DFT results

WRh6Zn5 (Cmmm) / DFT (r2SCAN) / ⟨V_Bader⟩(W) 13.1 Å^3 / ⟨V_Bader⟩(Rh) 16.2 Å^3 / ⟨V_Bader⟩(Zn) 10.6 Å^3
CdPaPuO6 (#102) / DFT (r2SCAN) / magnetic moment 0.00 μB/atom
Y2NiCoO6 (#14), at a temperature of 300 K / r²SCAN+U / cubic-to-harmonic force ratio in percent at classical thermal displacements 15 / percent of heat-carrying phonon scattering due to four-phonon processes 4 / tunnelling contribution as a percentage of thermal conductivity 7
Na3BiSiO4(CO3) (P21/m) / DFT (r2SCAN) / volume per atom 13.1 Å^3/atom
double perovskite Sr2MgWO6 (#87), O-site vacancy, Wyckoff position 8h (0.22, 0.29, 0) / r²SCAN with HSE06 band edges (remark: further charges may be stable) / no. of unpaired electrons for defect charge +2 0.00 / no. of unpaired electrons for defect charge +1 1 / no. of unpaired electrons for defect charge 0 0.00
VSi3C4 (#215), double counting: fixed, bands: r2scan, kelvin: 600 / r²SCAN+DMFT at 600 K with a fixed double counting, paramagnetic / DMFT gap in the paramagnetic phase 0.0 eV
Ti2W4MnCo (#115), superlattice, 1/1 stacking / DFT (PBEsol) / near-Fermi-level density of states (DOS, window half-width ≈ 0.4 eV) 0.805 states/eV per atom / spin polarization near the Fermi level 6.53 % / maximum atom-resolved spin moment 0.587 Bohr magnetons
Sn2Sb2Te3S2 (#8) / DFT (r2SCAN) / volume per atom 31.8 Å^3/atom
rhombohedral BS, hole transport / r²SCAN+SOC / S at carrier concentration 1e+18 cm⁻³ and T = 900 K 616 uV/K / S at carrier concentration 1e+19 cm⁻³ and T = 900 K 418 uV/K / S at carrier concentration 1e+20 cm⁻³ and T = 900 K 226 uV/K / S at carrier concentration 1e+21 cm⁻³ and T = 900 K 73 uV/K
MgZr(SO4)3 (R3c), electrons / HSE06+SOC / S at carrier concentration 1e+18 cm⁻³ and T = 900 K -783 uV/K / S at carrier concentration 1e+19 cm⁻³ and T = 900 K -584 uV/K / S at carrier concentration 1e+20 cm⁻³ and T = 900 K -385 uV/K / S at carrier concentration 1e+21 cm⁻³ and T = 900 K -184 uV/K
Hg2As3Br (#15) / r²SCAN+rVV10 / mean phonon frequency ⟨ω⟩ for Hg atoms 67 1/cm / mean phonon frequency ⟨ω⟩ for As atoms 179 1/cm / mean phonon frequency ⟨ω⟩ for Br atoms 76 1/cm
P3112 V6C5(0001) on top of F-43m ZnTe(111)B / r²SCAN+rVV10 with HSE06 band edges (remark: this method failed a lab check: a barrier's change between two metals on one substrate) / electron barrier height 0.83 eV / hole barrier height 1.21 eV
Cu2S (P43212), Cu and S on each other's sites, charge: 0 / DFT (r2SCAN) (remark: ends as another defect, in which an exchanged atom lies far from the site that it was given) / energy cost of swapping two nearby atoms 2.30 eV
EuMg2Ag (Cmcm), (041) surface / DFT (r2SCAN) / γ_surf 0.76 J m⁻²
YNiGe(001) surface (#62), Y termination above NiGe / DFT (r2SCAN) / average surface stress (f_xx + f_yy)/2 (positive in tension) 0.2 N/m
AgMg2GaTe4 (#82), temperature: 300 / DFT (r2SCAN) / lattice contribution to the c-axis thermal conductivity at 300 K from Boltzmann transport theory at the r2SCAN level 2.68 W m-1 K-1